* Au3 Mg1 Zn4 in Immm, orthorhombic: r²SCAN (remark: metallic, and in good metals electrons carry most of the heat) bulk over shear modulus 4.63, longitudinal sound speed 3.44 km/s, transverse sound speed 1.41 km/s, mean sound speed 1.59 km/s, Debye temperature 189 K, minimum lattice thermal conductivity 0.55 W/(m K)
* La4Te3S in R-3m, wavelength: 633, thickness: 10: r2SCAN, from the optical spectrum plasma energy of the free electrons 3.11 eV
* Cr4TiSe8 in P-3m1: LDA calculated band gap 0.0 eV
* Sc0.75V0.25N in Fm-3m, random alloy: r²SCAN mean nearest neighbour distances (Sc–N) 2.22 Å, mean nearest neighbour distances (V–N) 2.17 Å
* SrAu2Bi4 in Cmmm: r2SCAN+rVV10 shear modulus 12.5 GPa, Young's modulus 34.6 GPa, Poisson ratio 0.39, density 10.8 g/cm³, hydrostatic bulk modulus 51.1 GPa, universal anisotropy index 2.2
* Co1 Li4 O4 in P-1, triclinic: HSE06 sizes of the largest moments within atomic spheres (Co) 3.07 μB, sizes of the largest moments within atomic spheres (O) 0.39 μB
* Fe4 Si4 Y1 Zr1 in P4/mmm, tetragonal: r²SCAN mean Bader basin volume (Y) 14.1 Å³, mean Bader basin volume (Zr) 14.3 Å³, mean Bader basin volume (Fe) 12.8 Å³, mean Bader basin volume (Si) 17.4 Å³
* Al2 Pd1 in Fm-3m, cubic, +4.5% shear strain between [110] and [001]: PET-MAD-S 1.6 (machine-learned potential) lowest optical phonon at the zone centre (negative if imaginary) 227.0 cm⁻¹
* Ca1 Mg3 in Pm-3m, cubic: HSEsol lowest optical phonon at the zone centre (negative if imaginary) 140.6 cm⁻¹
* Nb1 Ta6(1 0 0) surface in C2/m, monoclinic, 10.3 Å film: HSE03 work function 4.1 eV
* Br8 H2 Rb1 U1 in P-1, triclinic: r2SCAN+rVV10 electrons per atom (filled shells, Rb 4p) 6.0, band centre from the valence band top (filled shells, Rb 4p) -9.77 eV, electrons per atom (filled shells, U 6d) 2.5, electrons per atom (filled shells, U 5f) 2.8, band centre from the valence band top (filled shells, U 5f) -0.88 eV, electrons per atom (filled shells, H 1s) 0.5
* Ag3 Mg2 Sc3 in Immm, orthorhombic: r²SCAN bulk modulus 70 GPa
* Fe2 Si2 Th1 in I4/mmm, tetragonal: r²SCAN field gradient Vzz (Th) -17.2 ×10²¹ V/m², field gradient's asymmetry (Th) 0.14, quadrupole coupling size (Th) 1292 MHz, highest NQR line (Th) 386 MHz, field gradient Vzz (Fe) -1.56 ×10²¹ V/m², field gradient's asymmetry (Fe) 0.51
* Au1 Ba1 F6 H1 in P-1, triclinic: r²SCAN hole mass (along b) 3.3 m_e
* Al2 Fe1 Ni4 Ti1 in P4/mmm, tetragonal: r²SCAN energy of formation -0.5 eV/atom
* C16H14Br2N2O2 in P2_1/c, monoclinic: r2SCAN+rVV10 field gradient Vzz (O) -15.4 ×10²¹ V/m², field gradient's asymmetry (O) 0.23, quadrupole coupling size (O) 9.50 MHz, highest NQR line (O) 2.82 MHz, field gradient Vzz (N) -7.31 ×10²¹ V/m², field gradient's asymmetry (N) 0.35
* beta-tantalum oxide nitride in P2_1/c, monoclinic, at 300 K: r²SCAN lattice thermal conductivity 24 W/(m K), isotopically pure lattice thermal conductivity 24 W/(m K), lattice thermal conductivity in 100 nm grains 14 W/(m K), lattice thermal diffusivity 8.9 mm²/s, isochoric heat capacity 2.75 MJ/(m³ K), heat capacity weighted anharmonic linewidth percent of frequency 0.87
* tetragonal Bi2OS2(001)/cubic SrTiO3(100) heterojunction, coincidence cell 2: r2SCAN+rVV10 with HSE06 band edges valence offset (film less substrate) 1.62 eV, conduction offset (film less substrate) -0.776 eV
* C in Fd-3m, holes: HSE06+SOC Seebeck coefficient at 900 K (doping 1e+18 per cm³) 667 μV/K, Seebeck coefficient at 900 K (doping 1e+19 per cm³) 469 μV/K, Seebeck coefficient at 900 K (doping 1e+20 per cm³) 274 μV/K, Seebeck coefficient at 900 K (doping 1e+21 per cm³) 104 μV/K
* C5H11Cl2O3V in P-1, triclinic: r2SCAN+rVV10 energy above hull 148 meV/atom, cohesive energy 4.28 eV/atom, density 1.86 g/cm³
* Ir2 Rh7 in P-31m, trigonal: r²SCAN bulk modulus 305 GPa
* Au2 Pd3 Ti1 in Cmmm, orthorhombic: r²SCAN states at Fermi level with spin-orbit coupling 0.48 per eV per atom
* Al2 Co1 Fe1 Pt2 Ti2 in P-4m2, tetragonal: r²SCAN sizes of spin moments (with spin-orbit coupling, Ti) 0.22 μB, sizes of spin moments (with spin-orbit coupling, Fe) 2.05 μB, sizes of spin moments (with spin-orbit coupling, Co) 1.67 μB, net spin moment (with spin-orbit coupling) 0.24 μB per formula unit
* La2NbO5 in Pnma: r²SCAN resistivity times mean free path along worst axis 609 ×10⁻¹⁶ Ω m², spin polarisation of current 100 %